[PBEsol] Y10FeNiTe8 (space group P4/m): conventional cell volume (20 atoms) = 541.8 Å³, volume per atom = 27.09 Å³
[r²SCAN] CuNpO4 (space group P2_1/c): conventional cell volume = 154.2 Å³, number of atoms in the cell = 12
[PBEsol] In3P2As (space group Imm2): conventional cell volume = 315.3 Å³, number of formula units Z = 2, volume per atom = 26.28 Å³
[LDA] ordered Ga0.5Al0.5As (space group Cm): conventional cell volume (16 atoms) = 356.2 Å³, volume per atom = 22.26 Å³
[r²SCAN] SrMg2P2 (space group P-3m1): conventional cell volume = 116.1 Å³, number of formula units Z = 1, volume per atom = 23.21 Å³
[LDA] InB3As2Sb2 (space group R3m): conventional cell volume (hexagonal axes, 24 atoms) = 445.7 Å³
[r²SCAN] Fr2GeCl4 (space group I4/mmm): conventional cell volume (Z = 2) = 495.9 Å³, volume per atom = 35.42 Å³
[PET-OMAD-S (machine-learned potential)] aluminum selenide (space group I4_1md): conventional cell volume = 545.9 Å³, number of atoms in the cell = 20
[PET-OMat-S (machine-learned potential)] galena (PbS) (space group Fm-3m): conventional cell volume = 216.3 Å³, number of atoms in the cell = 8
[revM06] ordered Mg0.5Cd0.5Te (space group R3m): conventional cell volume (hexagonal axes, 12 atoms) = 408.6 Å³
[AM05] Cs2VOF5 (space group I4mm): conventional cell volume = 372.0 Å³, number of formula units Z = 2
[SevenNet-0+D3(BJ) (machine-learned potential)] ZrSnSSe3 (space group Cm): conventional cell volume = 578.4 Å³, number of formula units Z = 4
[MACE-MPA-0 (machine-learned potential)] DyHO2 (space group P2_1/m): conventional cell volume = 90.58 Å³, number of atoms in the cell = 8
[PBEsol] Cu2SiS3 (space group Cmc2_1): conventional cell volume (Z = 4) = 409.4 Å³, volume per atom = 17.06 Å³
[PBEsol] IrCuAl2 (space group P4/mmm): conventional cell volume (Z = 1) = 52.83 Å³, volume per atom = 13.21 Å³
[r²SCAN] H-LaBO3 (space group P21/m): conventional cell volume = 128.6 Å³, number of atoms in the cell = 10
[PBE] Na2CdSi (space group F-43m): conventional cell volume = 338.1 Å³, number of atoms in the cell = 16, volume per atom = 21.13 Å³
[revTPSS] zinc-blende boron arsenide: conventional cell volume (8 atoms) = 109.6 Å³
[PET-OMAD-S (machine-learned potential)] Au2In3Ag (space group R3m): conventional cell volume (hexagonal axes) = 403.8 Å³, number of atoms in the cell = 18
[PBE+D3(BJ)] β-copper(II) selenide: conventional cell volume (24 atoms) = 463.3 Å³
[r²SCAN+rVV10] CrSn3P4 (space group P-1): conventional cell volume (Z = 10) = 1642 Å³
[PBEsol] BaCa2Al2Ga2 (space group R-3m): conventional cell volume (hexagonal axes) = 553.9 Å³, number of formula units Z = 3
[r²SCAN] FeNi2Au (space group Cmcm): conventional cell volume = 2037 Å³, number of atoms in the cell = 160
[LDA] CoPt7Ni6 (space group C2/m): conventional cell volume (Z = 2) = 351.8 Å³